crystal	space group	functional	result
Cu5Ag	P-6m2, #187	vdW-DF	unit-cell volume (6 atoms) 83.76 Å³
SmZn	Pm-3m	DFT-r2SCAN	unit-cell volume 47.40 Å³; number of atoms in the cell 2
Y2S2Te	P-3m1	DFT-PBEsol	unit-cell volume (5 atoms) 128.0 Å³; volume per atom 25.61 Å³
BaSr3Au4Sb4	C2/m	PET-OMat-S (machine-learned potential)	unit-cell volume 713.7 Å³; number of formula units Z 2; volume per atom 29.74 Å³